formula  space group  system  theory  result
In2ScBiO6  R3  300 K  r2SCAN  100 × F_cubic/F_harmonic at classical thermal displacements 16; four-phonon percentage of the total scattering rate of heat-carrying phonons 7; percentage of lattice thermal conductivity from wave-like tunnelling 10
Zn3AgPt4  I4/mmm  -  r2SCAN  volume 14.7 Å^3/atom
C6H2K2N2O4  Pnma  -  r2SCAN+rVV10  elastic stiffness C44 11.7 GPa; elastic stiffness C55 -0.4 GPa; elastic stiffness C66 5.6 GPa
face-centered cubic protactinium metal  -  -  r2SCAN  Pa 6d orbital occupancy per atom 2.7; mean energy of the filled protactinium 6d states measured from the Fermi level -2.19 eV; Pa 5f orbital occupancy per atom 1.7; mean energy of the filled protactinium 5f states measured from the Fermi level -1.08 eV
SnK3As3  Cm  -  r2SCAN+rVV10  volume-normalized absorption cross section of a small nanosphere in water (400–700 nm) 6.9 μm²/μm³; volume-normalized absorption cross section of a small nanosphere in water (700–1350 nm) 1.6 μm²/μm³
Rb2C6O4Br2·2H2O  P21/c  -  r2SCAN+rVV10  enthalpy of formation -0.88 eV atom⁻¹
Ca3In2P4  Pnnm  -  HSE06 + SOC  intrinsic Seebeck coefficient along the a axis at 900 K 584 μV/K; intrinsic Seebeck coefficient along the b axis at 900 K 337 μV/K; intrinsic Seebeck coefficient along the c axis at 900 K -674 μV/K
PtNi  C2/m  (20-1)-oriented surface, top layer Ni, then Pt  r2SCAN  E_vac − EF 4.59 eV